Simulation summary

monoclinic K3CuF6 in P21/c, #14 / DFT (r2SCAN) / unit cell volume 319.2 Å³ / number of atoms in the cell 20 / volume per atom 15.96 Å³
trigonal Li2Sr2Sn2Te5 in P-3m1, #164 / r2SCAN+rVV10 / conventional cell volume 345.1 Å³ / number of formula units Z 1
Cu6SnTeSe4S4 in Imm2 / r2SCAN+rVV10 / cell volume V (32 atoms) 654.9 Å³ / volume per atom 20.47 Å³
orthorhombic Mg2ZnSe2S in Cmc21, #36 / hybrid DFT (HSE06) / unit cell volume (Z = 4) 577.2 Å³ / volume per atom 24.05 Å³